Computed values

r²SCAN run on Y2Ir2Zn (C2/c, monoclinic) finished: ΔH_f = -0.8 eV per atom
r²SCAN+rVV10 run on Cu6NbWTe8 (P-4m2, tetragonal) finished: ΔH_f = -0.2 eV per atom
r²SCAN run on BeInAlTe4 (I-4) finished: ΔH_f = -0.5 eV per atom
r²SCAN run on NaHg2GaF8 (P2/m) finished: ΔH_f = -2.3 eV per atom
r²SCAN run on YSc2Al (Immm, orthorhombic) finished: ΔH_f = -0.2 eV per atom
vdW-DF3-opt2 run on MnAl2O4 spinel (Fd-3m) finished: ΔH_f = -2.8 eV per atom; vs observed: formation enthalpy = -2100 kJ/mol (298 K)
revPBE run on CoSb2O6 (P42/mnm) finished: ΔH_f = -1.1 eV per atom
r²SCAN+rVV10 run on C10H18O2 (P2_1, monoclinic) finished: ΔH_f = -0.3 eV per atom
r²SCAN run on CaAlB3O7 (Cmme, orthorhombic) finished: ΔH_f = -3.0 eV per atom
r²SCAN+rVV10 run on BaZrS3 (Pm-3m, cubic) finished: ΔH_f = -2.1 eV per atom
PET-OMat-S (machine-learned potential) run on Hf4CoP (I422, tetragonal) finished: ΔH_f = -0.6 eV per atom
GGA-PBEsol run on Au3Ag (Pmm2, orthorhombic) finished: ΔH_f = 0.0 eV per atom